| crystal | symmetry | theory | result |
|---|---|---|---|
| Ru3IrO8 | Immm | DFT-r2SCAN | cell volume (Z = 2) 252.0 Å³; volume per atom 10.50 Å³ |
| monoclinic Na2CO3 | - | r2SCAN+rVV10 | volume of the unit cell (Z = 4) 264.2 Å³ |
| YNbO4 | P2/c, #13 | rev-vdW-DF2 | unit cell volume (Z = 2) 148.0 Å³ |
| ordered Ga0.5Al0.5P | R3m, #160 | DFT-r2SCAN | volume of the unit cell (hexagonal axes) 244.4 Å³; number of atoms in the cell 12 |
| α-GaPO4 | - | AM05 | unit cell volume (Z = 3) 242.1 Å³ |
| TiNb2Mo3 | P4/mmm, #123 | DFT-r2SCAN | volume of the conventional unit cell 98.16 Å³; number of atoms in the cell 6 |
| SrZrF6 | Cmme, #67 | DFT-r2SCAN | unit cell volume 440.6 Å³; number of formula units Z 4 |
| PtFe2CoNi | P4mm | PET-OMat-S (machine-learned potential) | volume of the conventional unit cell (Z = 2) 123.1 Å³ |